Calculations on USiO4 [I41/amd] with r2SCAN+U (remark: without scattering by spins) yield an a-axis lattice thermal conductivity κ_lat at 600 K (r2SCAN+U, phonon BTE) of 6.56 W/(m·K), a lattice contribution to the thermal conductivity along b at 600 K (Peierls–Boltzmann equation, r2SCAN with a Hubbard U correction) of 6.56 W/(m·K), a phonon thermal conductivity in the c direction at 600 K from the BTE with r2SCAN+U force constants of 7.88 W/(m·K), a lattice thermal conductivity along the most conductive direction at 600 K (BTE, r2SCAN+U) of 7.88 W/(m·K) and a r2SCAN+U BTE mean phonon thermal conductivity at 600 K neglecting phonon-isotope scattering of 7.01 W/(m·K).